Within DFT (LDA), WPdNi2Ge2 (tungsten palladium nickel germanide) [P4mm, tetragonal] is found to have a DOS within ~0.2 eV of EF of 0.767 states/eV per atom.
Ga4Al [C2/m] was studied in DFT-HSE06, where its DOS within ~0.2 eV of EF equals 0.359 states/eV per atom.
Within DFT (LDA), Sc5Co4Ni intermetallic [P4/mmm, tetragonal] (+0.8% uniaxial strain parallel to [100]) is found to have a DOS within ~0.2 eV of EF of 0.672 states/eV per atom and a largest on-site spin moment of 0.000 Bohr magnetons.
Within DFT-HSE06, the (0001) facet of Mg3Hf3Zr intermetallic [P6_3/m, hexagonal] (7.4-Å-thick slab) is found to have a DOS within ~0.2 eV of EF of 0.762 states/eV per atom.